Y-Co-Zn compound Y5CoZn4 (space group P4/mmm) by r2SCAN → shear modulus 38.7 GPa, Young's modulus 97.5 GPa, Poisson ratio 0.26, density 5.76 g/cm³, hydrostatic bulk modulus 67.0 GPa, universal anisotropy index 0.35
TiNb3VTe4 (space group Cm) by r2SCAN → shear modulus 39 GPa, Young's modulus 97 GPa
nickel niobium nitride (NiNbN2) (space group R-3m) by PBEsol → shear modulus 50 GPa, Young's modulus 140 GPa
strontium calcium yttrium telluride (Sr3Ca2YTe6) (space group C2/m) by r²SCAN+rVV10 → shear modulus 26.8 GPa, Young's modulus 66.5 GPa, Poisson ratio 0.24, density 4.94 g/cm³, hydrostatic bulk modulus 43.0 GPa, universal anisotropy index 1.2
O1 Sb2 Y4 (space group I4/mmm) by r2SCAN → shear modulus 43 GPa, Young's modulus 110 GPa
magnesium zirconium selenide (MgZr2Se4) (space group P2/m) by r2SCAN → shear modulus 39.2 GPa, Young's modulus 97.2 GPa, Poisson ratio 0.24, density 5.41 g/cm³, hydrostatic bulk modulus 61.9 GPa, universal anisotropy index 0.13
F2 K1 O2 P1 (space group Pnma) by r2SCAN → shear modulus 6.7 GPa, Young's modulus 18.0 GPa, Poisson ratio 0.35, density 2.51 g/cm³, hydrostatic bulk modulus 17.2 GPa, universal anisotropy index 2.2
nickel titanium sulfide (NiTiS2) (space group Pnma) by r2SCAN → shear modulus 66.8 GPa, Young's modulus 166 GPa, Poisson ratio 0.24, density 4.64 g/cm³, hydrostatic bulk modulus 108 GPa, universal anisotropy index 0.05